First-principles data

Zn2SnGeN4 (space group I-4) (temperature: 300) was studied in Boltzmann equation in r2SCAN, where its mean lattice thermal conductivity in r2SCAN at 300 K equals 46.76 W/(m K), its lattice thermal conductivity in its worst direction at 300 K by the Boltzmann equation in r2SCAN equals 46.29 W/(m K), its ratio of the best direction's lattice thermal conductivity to the worst's at 300 K by the Boltzmann equation in r2SCAN equals 1.03, its mean width of the phonons, as a share of their frequency, at 300 K by the Boltzmann equation in r2SCAN equals 0.62 % and its share of the lattice thermal conductivity that is tunnelling between modes at 300 K by the Boltzmann equation in r2SCAN equals 0.26 %.
Within Boltzmann equation in r2SCAN, Ca<sub>2</sub>Mg(CO<sub>3</sub>)<sub>3</sub> (space group Cc) (temperature: 300) is found to have a mean lattice thermal conductivity in r2SCAN at 300 K of 1.31 W/(m K), a lattice thermal conductivity in its worst direction at 300 K by the Boltzmann equation in r2SCAN of 1.07 W/(m K), a ratio of the best direction's lattice thermal conductivity to the worst's at 300 K by the Boltzmann equation in r2SCAN of 1.60, a mean width of the phonons, as a share of their frequency, at 300 K by the Boltzmann equation in r2SCAN of 6.10 % and a share of the lattice thermal conductivity that is tunnelling between modes at 300 K by the Boltzmann equation in r2SCAN of 48.00 %.
Within Boltzmann equation in r2SCAN, K<sub>5</sub>AlO<sub>4</sub> (space group P2<sub>1</sub>/c) (temperature: 300) is found to have a mean lattice thermal conductivity in r2SCAN at 300 K of 1.1 W/(m K), a lattice thermal conductivity in its worst direction at 300 K by the Boltzmann equation in r2SCAN of 0.94 W/(m K), a ratio of the best direction's lattice thermal conductivity to the worst's at 300 K by the Boltzmann equation in r2SCAN of 1.38, a mean width of the phonons, as a share of their frequency, at 300 K by the Boltzmann equation in r2SCAN of 4.62 % and a share of the lattice thermal conductivity that is tunnelling between modes at 300 K by the Boltzmann equation in r2SCAN of 37.72 %.
Within Boltzmann equation in r2SCAN, BaYbHf<sub>2</sub>O<sub>6</sub> (space group Pmn2<sub>1</sub>) (temperature: 300) is found to have a mean lattice thermal conductivity in r2SCAN at 300 K of 3.82 W/(m K), a lattice thermal conductivity in its worst direction at 300 K by the Boltzmann equation in r2SCAN of 3.66 W/(m K), a ratio of the best direction's lattice thermal conductivity to the worst's at 300 K by the Boltzmann equation in r2SCAN of 1.09, a mean width of the phonons, as a share of their frequency, in r2SCAN at 300 K of 3.2 % and a share of the lattice thermal conductivity that is tunnelling between modes at 300 K by the Boltzmann equation in r2SCAN of 12.30 %.